{"formula": "3C-SiC", "sg": "F-43m", "case": "Mn in an interstitial position", "xc": "r2SCAN with HSE06 band edges", "remark": "further charges may be stable", "number of unpaired electrons in the +2 charge state": 5, "number of unpaired electrons in the +1 charge state": 0.00}
{"formula": "LaY7O12", "sg": "C2/c", "case": "Ni atom occupying an Y lattice site, site 8f at 0.22 0.25 0.72", "xc": "r2SCAN with HSE06 band edges", "remark": "further charges may be stable", "number of unpaired electrons in the +3 charge state": 0.00, "number of unpaired electrons in the +2 charge state": 1, "number of unpaired electrons in the +1 charge state": 2, "number of unpaired electrons in the 0 charge state": 1, "number of unpaired electrons in the -1 charge state": 2, "number of unpaired electrons in the -2 charge state": 1}
{"formula": "GaAl2N3", "sg": "Cc", "case": "missing Ga atom", "xc": "r2SCAN with HSE06 band edges", "number of unpaired electrons in the -2 charge state": 1, "number of unpaired electrons in the -3 charge state": 0.00}
{"formula": "Al2Mo3O12", "sg": "Pbcn", "case": "F atom occupying an O lattice site, site 8d at 0.24 0.18 0.49", "xc": "r2SCAN with HSE06 band edges", "remark": "further charges may be stable", "number of unpaired electrons in the +1 charge state": 0.00, "number of unpaired electrons in the 0 charge state": 1}
{"formula": "SrSnTeO6", "sg": "P312", "case": "missing Te atom", "xc": "r2SCAN with HSE06 band edges", "number of unpaired electrons in the -3 charge state": 1}
{"formula": "Mg2Cd2Te3Se", "sg": "C2", "case": "In atom occupying a Cd lattice site", "xc": "r2SCAN+rVV10 with HSE06 band edges", "remark": "further charges may be stable", "number of unpaired electrons in the +1 charge state": 0.00, "number of unpaired electrons in the 0 charge state": 1}
{"formula": "SrBe2N2", "sg": "I4/mcm", "case": "Ga on Be's site", "xc": "r2SCAN with HSE06 band edges", "number of unpaired electrons in the +1 charge state": 0.00, "number of unpaired electrons in the 0 charge state": 1, "number of unpaired electrons in the -1 charge state": 0.00}
{"formula": "SrSi7P10", "sg": "P1", "case": "La atom occupying a Sr lattice site", "xc": "r2SCAN with HSE06 band edges", "number of unpaired electrons in the +1 charge state": 0.00, "number of unpaired electrons in the 0 charge state": 1}
{"formula": "C10H12La2O16", "sg": "P21/c", "case": "H vacancy, site 4e at 0.3 0.72 0.01", "xc": "r2SCAN+rVV10 with HSE06 band edges", "number of unpaired electrons in the +1 charge state": 0.00, "number of unpaired electrons in the 0 charge state": 1, "number of unpaired electrons in the -1 charge state": 0.00}
{"formula": "CuAlS2", "sg": "P-4m2", "case": "Al self-interstitial", "xc": "r2SCAN with HSE06 band edges", "number of unpaired electrons in the +3 charge state": 0.00, "number of unpaired electrons in the +2 charge state": 1, "number of unpaired electrons in the +1 charge state": 0.00, "number of unpaired electrons in the 0 charge state": 1, "number of unpaired electrons in the -1 charge state": 0.00}
{"formula": "MgCd2S3", "sg": "Imm2", "case": "In atom occupying a Cd lattice site", "xc": "r2SCAN with HSE06 band edges", "remark": "further charges may be stable", "number of unpaired electrons in the +1 charge state": 0.00, "number of unpaired electrons in the 0 charge state": 1}
{"formula": "zinc-blende InAs", "sg": "F-43m", "case": "Re on In's site", "xc": "r2SCAN+rVV10 with HSE06 band edges", "number of unpaired electrons in the +2 charge state": 2, "number of unpaired electrons in the +1 charge state": 1, "number of unpaired electrons in the 0 charge state": 0.00}
{"formula": "RbLaW2O8", "sg": "C2/m", "case": "Ba atom occupying a Rb lattice site", "xc": "r2SCAN with HSE06 band edges", "remark": "further charges may be stable", "number of unpaired electrons in the +1 charge state": 0.00, "number of unpaired electrons in the 0 charge state": 1}
{"formula": "ordered Ga0.25Al0.75N", "sg": "Pmn2_1", "case": "N on the Al site, site 2a at 0 0.83 0.5", "xc": "r2SCAN with HSE06 band edges", "number of unpaired electrons in the +2 charge state": 0.00, "number of unpaired electrons in the +1 charge state": 1, "number of unpaired electrons in the 0 charge state": 0.00, "number of unpaired electrons in the -1 charge state": 1, "number of unpaired electrons in the -2 charge state": 0.00, "number of unpaired electrons in the -3 charge state": 1}
{"formula": "CuScSb2S5", "sg": "Cmc21", "case": "Zr on Sc's site", "xc": "r2SCAN+rVV10 with HSE06 band edges", "number of unpaired electrons in the +1 charge state": 0.00, "number of unpaired electrons in the 0 charge state": 1}
{"formula": "orthorhombic SrZrO3", "sg": "Pnma", "case": "missing O atom, site 4c at 0.48 0.25 0.57", "xc": "r2SCAN with HSE06 band edges", "remark": "further charges may be stable", "number of unpaired electrons in the +2 charge state": 0.00, "number of unpaired electrons in the +1 charge state": 1, "number of unpaired electrons in the 0 charge state": 0.00}
{"formula": "orthorhombic Y2TiO5", "sg": "Pnma", "case": "Y self-interstitial", "xc": "r2SCAN with HSE06 band edges", "remark": "further charges may be stable", "number of unpaired electrons in the +3 charge state": 0.00, "number of unpaired electrons in the +2 charge state": 1}
{"formula": "Mg2CdTe3", "sg": "Cc", "case": "Te on Cd's site", "xc": "r2SCAN+rVV10 with HSE06 band edges", "number of unpaired electrons in the +2 charge state": 0.00, "number of unpaired electrons in the +1 charge state": 1, "number of unpaired electrons in the 0 charge state": 0.00, "number of unpaired electrons in the -1 charge state": 1, "number of unpaired electrons in the -2 charge state": 0.00}
{"formula": "ordered Ba0.5Ca0.5O", "sg": "Pnma", "case": "missing Ca atom", "xc": "r2SCAN with HSE06 band edges", "remark": "further charges may be stable", "number of unpaired electrons in the +1 charge state": 1, "number of unpaired electrons in the 0 charge state": 0.00, "number of unpaired electrons in the -1 charge state": 1, "number of unpaired electrons in the -2 charge state": 0.00}
{"formula": "Ca2PdO4", "sg": "Pbam", "case": "Ca on Pd's site", "xc": "r2SCAN with HSE06 band edges", "remark": "further charges may be stable", "number of unpaired electrons in the -1 charge state": 1, "number of unpaired electrons in the -2 charge state": 0.00}
{"formula": "w-AlN", "case": "P atom occupying a N lattice site", "xc": "r2SCAN with HSE06 band edges", "number of unpaired electrons in the +3 charge state": 1, "number of unpaired electrons in the +2 charge state": 0.00, "number of unpaired electrons in the +1 charge state": 1, "number of unpaired electrons in the 0 charge state": 0.00}
{"formula": "Sr9Cu2Zn4O14", "sg": "C2/m", "case": "Zn on the Sr site, site 4i at 0.19 0 0.73", "xc": "r2SCAN with HSE06 band edges", "number of unpaired electrons in the +1 charge state": 1, "number of unpaired electrons in the 0 charge state": 0.00, "number of unpaired electrons in the -1 charge state": 1, "number of unpaired electrons in the -2 charge state": 0.00}
{"formula": "SrAl2GeO6", "sg": "C2/c", "case": "H in an interstitial position", "xc": "r2SCAN with HSE06 band edges", "number of unpaired electrons in the +1 charge state": 0.00, "number of unpaired electrons in the 0 charge state": 1, "number of unpaired electrons in the -1 charge state": 0.00}
{"formula": "Mg2Al2Se5", "sg": "P-3m1", "case": "missing Al atom", "xc": "r2SCAN+rVV10 with HSE06 band edges", "number of unpaired electrons in the +1 charge state": 0.00, "number of unpaired electrons in the -1 charge state": 0.00, "number of unpaired electrons in the -2 charge state": 1, "number of unpaired electrons in the -3 charge state": 0.00}